With DFT-HSE06, we obtain for Cu4GeS8SiZn2 in Pm a calculated band gap of 2.13 eV.
Calculations on AsCs2PSr2 in P4mm with r²SCAN+rVV10 yield a calculated band gap of 1.58 eV.
With DFT-PBEsol, we obtain for GePt2Si in Fm-3m a calculated band gap of 0.00 eV.
Calculations on V3Cu2 in I4/mmm with HSE12s yield a calculated band gap of 0.00 eV.
With DFT-r2SCAN, we obtain for O4Sc4Se3 in Amm2 a calculated band gap of 0.90 eV.
Calculations on CSe in Pnma (at 1.5 GPa) with DD-r²SCANH yield a calculated band gap of 3.26 eV.
With DFT-r2SCAN, we obtain for As2Bi3La6Sb in C2/m (pressure: 3 GPa) a calculated band gap of 0.00 eV.
Calculations on MgZnZr in P4/nmm with DFT-HSE06 yield a calculated band gap of 0.00 eV.